Computed values

Ta2Sn [I4/mmm]; SOGGA; unit-cell volume 111.1 Å³; number of atoms in the cell 6
SnSe [P4/nmm]; DFT-LDA; unit-cell volume (4 atoms) 101.5 Å³
SrSnBr4 [P4/nmm]; r2SCAN+D3(BJ); unit-cell volume (12 atoms) 376.3 Å³
PbCl2 [Fm-3m]; DFT (PBEsol); unit-cell volume 331.7 Å³; number of formula units Z 4; volume per atom 27.64 Å³
ilmenite NiTiO3; hybrid DFT (HSE06) (remark: not the ground state); unit-cell volume (hexagonal axes) 301.2 Å³; number of atoms in the cell 30; volume per atom 10.04 Å³
ZnAl2SnN4 [Pm]; DFT-LDA; unit-cell volume 93.54 Å³; number of formula units Z 1
K2BaSrAs2 [Pmn21]; r2SCAN+rVV10; unit-cell volume 418.4 Å³; number of atoms in the cell 12
BaZrNi2Sb2 [R3m]; SevenNet-0 (machine-learned potential); unit-cell volume (hexagonal axes) 446.7 Å³; number of formula units Z 3
LaAu [Cmcm]; DFT (r2SCAN); unit-cell volume (8 atoms) 221.4 Å³
Sn2PbSiGe4 [Pm]; GFN1-xTB (tight binding); unit-cell volume 221.9 Å³; number of formula units Z 1
YbAl2Cl8 [I4_1/acd]; r2SCAN+rVV10; unit-cell volume (Z = 8) 2461 Å³
SnZn3O4 [P4/mmm]; DFT (PBEsol); unit-cell volume 93.01 Å³; number of atoms in the cell 8